Calculated properties

Zr₂RuGa₃ in P6₃/mmc, neutral vacancy on the Zr sublattice, 36-atom cell | r2SCAN meta-GGA | density of states within about 0.4 eV of the Fermi level: 0.556 states/eV per atom
Ba₃Lu₄O₉ in R32 | r2SCAN shifted to the HSE06 gap | refractive index at long wavelengths: 1.96 | electronic permittivity: 3.85 | refractive index at 589 nm: 2.00 | birefringence at long wavelengths: 0.036 | birefringence at 589 nm: 0.041 | Abbe number: 38
Cs₈Pb₇HgBr₂₄ in P1̄ | r2SCAN+rVV10 | volume: 38.5 Å³/atom
Sc2Mo3O12 in Pbcn, V on Sc's site | DD-RSH-CAM (remark: further charges may be stable) | transition level above valence band (-1/-2): 6.91 eV | transition level below conduction band (-1/-2): 0.48 eV
TiAg₃ in P4/nmm | DFT-LDA | density of states within about 0.2 eV of the Fermi level: 0.355 states/eV per atom
Rh3Pt3B2 in Cmcm | r2SCAN meta-GGA | unscreened plasma energy of free electrons: 4.73 eV | least unscreened plasma energy over polarisations: 3.27 eV | lowest plasmon: 23.71 eV | plasmonic quality −ε1/ε2 at 633 nm: 0.58 | sunlight absorbed by an opaque piece: 31 % | daylight through a 10 nm film: 21 %
ordered Cs₀.₂₅Na₀.₇₅NO₃ in R32 | r2SCAN meta-GGA | volume: 14.6 Å³/atom
Tl3Mn2Cl7 in I4/mmm | r2SCAN + spin-orbit coupling | magnetic anisotropy constant: 0.028 MJ/m³ | magnetic anisotropy energy: 0.028 meV per magnetic atom
Ga₅NAs₄(100) surface in Imm2, 3.8 Å film | DFT (PBEsol) | surface ionization energy: 5.57 eV
Ti8C2N in C2/m | r2SCAN meta-GGA | elastic constant (C46): -6.2 GPa
MgCoHfO4 in P4122 | r2SCAN+U | largest atomic moment: 2.54 μB | magnetisation: 0.00 T | lead of parallel spins over the best other order: -4 meV per magnetic atom
NbNiCu in P6/mmm | r2SCAN meta-GGA | nearest neighbours (Cu–Cu): 2.41 Å | nearest neighbours (Ni–Ni): 2.41 Å | nearest neighbours (Nb–Nb): 2.49 Å
molybdenum sulfide selenide (MoSeS) in P3̄m1 | r2SCAN+rVV10 | electron effective mass: 0.76 m_e
Mg₂Ir₃PdSn₄ in P4̄m2 | r2SCAN meta-GGA | unscreened plasma energy of free electrons: 3.69 eV | least unscreened plasma energy over polarisations: 3.21 eV | lowest plasmon: 15.04 eV | plasmonic quality −ε1/ε2 at 633 nm: 0.22 | sunlight absorbed by an opaque piece: 40 % | daylight through a 10 nm film: 24 %
wurtzite gallium(III) nitride in P6₃mc, B–vacancy complex (B_Ga–V_N) | HSE06 hybrid DFT (remark: shallow levels aren't counted) | highest stable charge: 3 e | lowest stable charge: 1 e
ordered GaSb₀.₅P₀.₅ in I4̄2d, P self-interstitial, in the growth that favours it most | r2SCAN with HSE06 band edges | formation energy with Fermi level at valence band top (charge +1): 2.69 eV | formation energy with Fermi level at valence band top (charge 0): 3.19 eV | formation energy with Fermi level at valence band top (charge -1): 3.85 eV